With HSE06+BSE, we obtain for beta-Al$_2$TiO$_5$ (space group #63) an E$_b$ (lowest direct exciton) of 1.093 eV, a lowest bright exciton energy of 3.959 eV and a n$_{BSE}$(589 nm) of 2.050. Experiment gives it a refractive index of 1.98 (orthorhombic, at 589 nm, least principal value).
With HSE06+BSE, we obtain for LiNbO3-type MgTiO$_3$ (-1% isotropic strain within the (0001) plane) an E$_b$ (lowest direct exciton) of 0.887 eV, a lowest bright exciton energy of 4.619 eV and a n$_{BSE}$(589 nm) of 2.270. As measured, unstrained MgTiO3 (geikielite (hexagonal), R-3) has a refractive index of 2.19 (mean index).
Calculations on trigonal Mg$_4$SnSiO$_8$ (space group #156) with HSE06+BSE yield an E$_b$ (lowest direct exciton) of 0.997 eV, a lowest bright exciton energy of 4.068 eV, a strong-absorption edge at α = 10 × 10⁴ cm⁻¹ of 3.912 eV, a 589 nm reflectivity of 8.299 % and an optical constant n at 589 nm of 1.809.
With HSE06+BSE, we obtain for reidite (ZrSiO4) (space group I41/a) (at 8 GPa) an E$_b$ (lowest direct exciton) of 0.781 eV, a lowest bright exciton energy of 5.472 eV, a strong-absorption edge at α = 10 × 10⁴ cm⁻¹ of 5.342 eV, a 589 nm reflectivity of 12.67 % and an optical constant n at 589 nm of 2.106. Experiment gives ZrSiO4 (zircon, I41/amd) at ambient pressure a refractive index of 1.923 (at 589 nm, approximate).
With G0W0+BSE, we obtain for AlSBr (space group C2/m) an E$_b$ (lowest direct exciton) of 0.845 eV and a n$_{BSE}$(589 nm) of 1.885.
With G0W0+BSE, we obtain for orthorhombic Ba$_2$ZnO$_3$ (space group #71) an E$_b$ (lowest direct exciton) of 0.504 eV and a n$_{BSE}$(589 nm) of 2.255.
Calculations on orthorhombic CO$_2$ (space group #60) with HSE06+BSE yield an E$_b$ (lowest direct exciton) of 4.563 eV and a n$_{BSE}$(589 nm) of 1.491. In experiments on CO2 (solid, Pa-3), the refractive index is 1.41 (at 589 nm).
Calculations on LaBr3 (space group P63/mmc) with HSE06+BSE (remark: doubtful) yield an E$_b$ (lowest direct exciton) of 0.471 eV and a n$_{BSE}$(589 nm) of 2.332. Experimentally, LaBr3 (P63/m) has a refractive index of 2.05 (Ce-doped).
With HSE06+BSE, we obtain for trigonal TeP$_2$O$_6$F$_2$ (space group #147) (-0.5% isotropic strain within the (0001) plane) an E$_b$ (lowest direct exciton) of 0.977 eV, a lowest bright exciton energy of 4.204 eV and a n$_{BSE}$(589 nm) of 1.921.
With HSE06+BSE, we obtain for monoclinic HgCN$_2$ (space group #14) an E$_b$ (lowest direct exciton) of 0.536 eV and a n$_{BSE}$(589 nm) of 2.284.
With HSE06+BSE, we obtain for Cs2ThCl5I (space group I4mm) (remark: doubtful) an E$_b$ (lowest direct exciton) of 1.610 eV, a lowest bright exciton energy of 3.714 eV and a n$_{BSE}$(589 nm) of 1.861.
With HSE06+BSE, we obtain for tetragonal SrCaZn$_2$Cl$_8$ (space group #82) an E$_b$ (lowest direct exciton) of 0.665 eV, a lowest bright exciton energy of 5.298 eV, a strong-absorption edge at α = 10 × 10⁴ cm⁻¹ of 5.138 eV, a 589 nm reflectivity of 9.704 % and an optical constant n at 589 nm of 1.905.
With HSE06+BSE, we obtain for tetragonal SnSiO$_4$ (space group #82) (+3% isotropic strain within the (001) plane) an E$_b$ (lowest direct exciton) of 1.562 eV, a lowest bright exciton energy of 4.066 eV and a n$_{BSE}$(589 nm) of 1.687.
Calculations on tetragonal Ba$_2$ScAgO$_4$ (space group #123) with HSE06+BSE yield an E$_b$ (lowest direct exciton) of 0.647 eV and a n$_{BSE}$(589 nm) of 2.312.
Calculations on tetragonal Y$_2$SeO$_6$ (space group #121) (cell parameters taken from Y$_2$SO$_6$) with G0W0+BSE yield an E$_b$ (lowest direct exciton) of 1.436 eV and a n$_{BSE}$(589 nm) of 1.889.
With HSE06+BSE, we obtain for YVO4 (space group I41/amd) an E$_b$ (lowest direct exciton) of 1.082 eV, a lowest bright exciton energy of 3.915 eV and a n$_{BSE}$(589 nm) of 2.119. In experiments on it, the refractive index is 1.98 (zircon type, at 589 nm, synthetic).
With HSE06+BSE, we obtain for monoclinic InNbO$_4$ (space group #12) an E$_b$ (lowest direct exciton) of 1.036 eV, a lowest bright exciton energy of 4.567 eV and a n$_{BSE}$(589 nm) of 2.158.
Calculations on HfZrO$_4$ (space group #65) (+1.5% isotropic strain within the (100) plane) with HSE06+BSE yield an E$_b$ (lowest direct exciton) of 0.434 eV and a n$_{BSE}$(589 nm) of 2.219.
With HSE06+BSE, we obtain for triclinic C$_{16}$H$_{11}$ClO (space group #1) an E$_b$ (lowest direct exciton) of 1.860 eV and a lowest bright exciton energy of 2.273 eV.
With HSE06+BSE, we obtain for PbCO3 (space group Pmmn) (at 2 GPa) an E$_b$ (lowest direct exciton) of 0.713 eV and a n$_{BSE}$(589 nm) of 2.276. Experimentally, PbCO3 (aragonite type, Pnma) at ambient pressure has a refractive index of 1.98 (average over the principal directions).
Calculations on rhombohedral CsIF$_6$ (space group #148) with HSE06+BSE yield an E$_b$ (lowest direct exciton) of 2.217 eV, a lowest bright exciton energy of 2.883 eV and a n$_{BSE}$(589 nm) of 1.748.
With HSE06+BSE, we obtain for rhombohedral AgTaO$_3$ (space group #148) an E$_b$ (lowest direct exciton) of 0.578 eV, a lowest bright exciton energy of 3.409 eV and a n$_{BSE}$(589 nm) of 2.234.
With HSE06+BSE, we obtain for a 2D sheet of orthorhombic Mo$_2$S$_3$Se (space group #26) (1L nanosheet) an E$_b$ (lowest direct exciton) of 0.526 eV and a lowest bright exciton energy of 1.710 eV.
With HSE06+BSE, we obtain for monoclinic CaN$_6$ (space group #11) an E$_b$ (lowest direct exciton) of 1.977 eV and a n$_{BSE}$(589 nm) of 1.866.
With HSE06+BSE, we obtain for triclinic C$_6$H$_8$Tl$_2$O$_4$ (space group #2) an E$_b$ (lowest direct exciton) of 1.331 eV, a lowest bright exciton energy of 3.179 eV and a n$_{BSE}$(589 nm) of 2.135.
Calculations on cubic Ne (space group #229) (+1% isotropic strain within the (001) plane) with HSE06+BSE yield an E$_b$ (lowest direct exciton) of 3.937 eV, a lowest bright exciton energy of 10.75 eV and a n$_{BSE}$(589 nm) of 1.164. Experiment gives unstrained Ne (solid) an exciton binding energy of 4.22 eV (n=1 bulk exciton, J=3/2, gap minus n=1 energy).
With HSE06+BSE, we obtain for a 2D sheet of trigonal GeI$_2$ (space group #164) (1L nanosheet) an E$_b$ (lowest direct exciton) of 0.719 eV and a lowest bright exciton energy of 2.563 eV.
With HSE06+BSE, we obtain for monoclinic C$_2$HgN$_2$S$_2$ (space group #12) an E$_b$ (lowest direct exciton) of 1.160 eV.
Calculations on anatase-type ZrO2 (space group I41/amd) with HSE06+BSE yield an E$_b$ (lowest direct exciton) of 0.514 eV, a lowest bright exciton energy of 5.268 eV and a n$_{BSE}$(589 nm) of 2.151. Experimentally, ZrO2 (phase not stated) has a refractive index of 2.2 (at 633 nm).
Calculations on trigonal In$_2$TiF$_6$ (space group #164) (ε = +2.4% along [1$\bar{1}$00], all other strain components zero) with HSE06+BSE yield an E$_b$ (lowest direct exciton) of 0.866 eV, a lowest bright exciton energy of 2.803 eV and a n$_{BSE}$(589 nm) of 2.234.
With G0W0+BSE, we obtain for orthorhombic CH$_4$N$_2$Se (space group #26) (cell parameters taken from CH$_4$N$_2$S) (remark: doubtful: a control may not isolate what it is meant to, or may not be quite as described) an E$_b$ (lowest direct exciton) of 1.063 eV, a lowest bright exciton energy of 4.736 eV and a n$_{BSE}$(589 nm) of 1.883.
Calculations on orthorhombic Si$_2$CN$_4$ (space group #41) ((010) biaxial strain, ε$_∥$ = -4.5%, ε$_⊥$ = 0) with HSE06+BSE yield an E$_b$ (lowest direct exciton) of 1.175 eV and a n$_{BSE}$(589 nm) of 1.891.